{"compound": "N2H8Ge7O15", "space_group": "C2/c, #15", "method": "r2SCAN", "energy above hull [meV/atom]": 2, "cohesive energy [eV/atom]": 4.44, "density [g/cm³]": 3.70}
{"compound": "KH2C10O8S4", "space_group": "P-1, #2", "method": "r2SCAN", "vibrational free energy (50 K) [meV/atom]": 123, "vibrational free energy (100 K) [meV/atom]": 121, "vibrational free energy (200 K) [meV/atom]": 111, "vibrational free energy (298 K) [meV/atom]": 96, "vibrational free energy (600 K) [meV/atom]": 24, "vibrational free energy (1000 K) [meV/atom]": -118}
{"compound": "SnCoTeO6", "space_group": "P-31c, #163", "method": "r2SCAN+U", "rms displacement along one axis at 0 K (Co) [Å]": 0.043, "rms displacement along one axis at 0 K (Sn) [Å]": 0.032, "rms displacement along one axis at 0 K (Te) [Å]": 0.028, "rms displacement along one axis at 0 K (O) [Å]": 0.053}
{"compound": "Ag3BaF12", "space_group": "R-3c, #167", "method": "r2SCAN", "site moments (Ag) [μB]": 0.06}
{"compound": "Hg2P3Cl", "space_group": "C2/c, #15", "method": "HSE06", "computed least direct gap [eV]": 2.27, "computed band gap with spin-orbit coupling [eV]": 1.73, "computed least direct gap with spin-orbit coupling [eV]": 2.26}
{"compound": "SnNi2Ta", "space_group": "Fm-3m, #225", "method": "HSE06", "lowest optical phonon at the zone centre (negative if imaginary) [cm⁻¹]": 140.5}
{"compound": "Pd3CaBa2Sb4", "space_group": "P-4m2, #115", "method": "r2SCAN+rVV10", "interband ε2 (3 eV)": 11, "interband ε2 (5 eV)": 6.6}
{"compound": "BSiSbN4", "space_group": "R3, #146", "method": "PET-OMat-S (machine-learned potential)", "volume [Å³ per atom]": 14.9}
{"compound": "CdMg7", "space_group": "P-6m2, #187", "method": "MACE-MPA-0 (machine-learned potential)", "shear modulus (Hill average) [GPa]": 18.32, "Young's modulus (Hill average) [GPa]": 47.39, "elastic constant C11 [GPa]": 61.79, "elastic constant C12 [GPa]": 27.81, "elastic constant C13 [GPa]": 23.74, "elastic constant C33 [GPa]": 69.93}
{"compound": "beta-magnesium arsenide", "method": "r2SCAN", "mean Bader charge (Mg) [e]": 1.62, "mean Bader charge (As) [e]": -2.43}
{"compound": "Co2Mn2TiZr", "space_group": "Imm2, #44", "method": "PBEsol+DMFT", "largest lasting moment of a d shell in the paramagnet [μB]": 0.745, "largest instantaneous moment of a d shell [μB]": 2.149, "mass enhancement of the quasiparticles": 1.648}
{"compound": "Al4Ni15Ge", "space_group": "P4/mmm, #123", "method": "r2SCAN", "resistivity times mean free path along worst axis [×10⁻¹⁶ Ω m²]": 21.6, "spin polarisation of current [%]": 12}
{"compound": "PbHfO3/BiScO3 interface, coherently strained to (001)-oriented BaSnO3", "method": "a dielectric-dependent hybrid + spin-orbit coupling", "remark": "this method failed a lab check: barrier for electrons", "electron barrier from the first layer into the second [eV]": -0.090}
{"compound": "CuLaSrS3(101) surface", "space_group": "Pnma, #62", "method": "r2SCAN", "surface ionization energy [eV]": 4.62}
{"compound": "Ir4Ca2GeP3", "space_group": "P-4m2, #115", "method": "r2SCAN", "mean Bader basin volume (Ca) [Å³]": 12.2, "mean Bader basin volume (Ir) [Å³]": 20.3, "mean Bader basin volume (Ge) [Å³]": 13.4, "mean Bader basin volume (P) [Å³]": 15.1}
{"compound": "SnRu4N2O", "space_group": "P-6m2, #187", "method": "PET-OMat-S (machine-learned potential)", "lowest optical phonon at the zone centre (negative if imaginary) [cm⁻¹]": -112.7}
{"compound": "NpLaSr2P4", "space_group": "P2/m, #10", "method": "r2SCAN+rVV10", "mean Bader charge (Sr) [e]": 1.43, "mean Bader charge (La) [e]": 1.69, "mean Bader charge (Np) [e]": 1.73, "mean Bader charge (P) [e]": -1.57}
{"compound": "Ni2AuZn", "space_group": "P4/mmm", "system": "neutral Zn-on-Au antisite, 32-atom cell", "method": "PBEsol+DMFT", "largest lasting moment of a d shell in the paramagnet [μB]": 0.241, "largest instantaneous moment of a d shell [μB]": 0.975}
{"compound": "SnAg2BaSeS3", "space_group": "P1, #1", "system": "self-trapped hole polaron", "method": "r2SCAN+rVV10", "remark": "no self-trapped carrier was found", "trapping energy [eV]": 0.00}
{"compound": "Sr3Se2O6Cl2", "space_group": "C2, #5", "method": "r2SCAN", "computed least direct gap [eV]": 4.70}
{"compound": "Sc2Cu2Ra4O9", "space_group": "Fmmm, #69", "method": "r2SCAN", "magnetic moment [μB per atom]": 0.00}
{"compound": "Ga3Au8Ca3", "space_group": "C2/m, #12", "method": "r2SCAN", "remark": "metallic, and in good metals electrons carry most of the heat", "bulk over shear modulus": 3.43, "longitudinal sound speed [km/s]": 3.29, "transverse sound speed [km/s]": 1.51, "mean sound speed [km/s]": 1.70, "Debye temperature [K]": 186, "minimum lattice thermal conductivity [W/(m K)]": 0.47}
{"compound": "MoScBa2O6", "space_group": "I4/mmm, #139", "method": "r2SCAN+U", "distance to the next valence band of its spin [eV]": 0.18}
{"compound": "ZnTaNb6", "space_group": "I4/mmm, #139", "method": "LDA", "density of states within about 0.2 eV of the Fermi level [states/eV per atom]": 1.229}
{"compound": "Mn21Ta2C6", "space_group": "Fmm2, #42", "method": "r2SCAN", "resistivity times mean free path along worst axis [×10⁻¹⁶ Ω m²]": 50.4, "spin polarisation of current [%]": -1}
{"compound": "RbAuSe2O8", "space_group": "C2/m, #12", "system": "electrons in the conduction band", "method": "HSE06 + spin-orbit coupling", "Seebeck coefficient at 300 K (doping 1e+18 per cm³) [μV/K]": -710, "Seebeck coefficient at 300 K (doping 1e+19 per cm³) [μV/K]": -512, "Seebeck coefficient at 300 K (doping 1e+20 per cm³) [μV/K]": -314, "Seebeck coefficient at 300 K (doping 1e+21 per cm³) [μV/K]": -112}
{"compound": "wolframite-type nickel(II) tungstate", "system": "+1.5% biaxial strain in the (100) plane", "method": "SevenNet-l3i5 (machine-learned potential)", "remark": "not the ground state", "lowest optical phonon at the zone centre (negative if imaginary) [cm⁻¹]": 92.35}
{"compound": "Ge5Sb3", "space_group": "Pm-3m, #221", "method": "r2SCAN", "density of states within about 0.4 eV of the Fermi level [states/eV per atom]": 0.466, "highest zone-centre vibration of the computed cell [cm⁻¹]": 148.8}
{"compound": "MnCs2I2Cl2", "space_group": "C2/m, #12", "method": "r2SCAN+U+rVV10", "energy above hull [meV/atom]": 71, "density [g/cm³]": 4.04, "formation energy with spin-orbit coupling [eV/atom]": -1.679}
{"compound": "RhNiSrGe2", "space_group": "P4/nmm, #129", "method": "r2SCAN", "electrons per atom (filled shells, Rh 4d)": 8.4, "band centre from the Fermi level (filled shells, Rh 4d) [eV]": -2.76, "electrons per atom (filled shells, Ni 3d)": 8.9, "band centre from the Fermi level (filled shells, Ni 3d) [eV]": -1.86, "electrons per atom (filled shells, Ge 4s)": 1.5, "band centre from the Fermi level (filled shells, Ge 4s) [eV]": -8.81}
{"compound": "WOsLiO6", "space_group": "P4_2nm, #102", "method": "HSE06", "computed band gap [eV]": 1.86}
{"compound": "Cs4Rb2ZnFeO5", "space_group": "Cm", "method": "r2SCAN+U shifted to the HSE06 gap", "computed onset above band gap [eV]": 0.22, "onset of direct absorption at 10 per μm [eV]": 3.56, "direct absorption at 589 nm [per μm]": 0.00, "efficiency of an ideal solar cell 0.5 μm thick by direct absorption [%]": 8.6}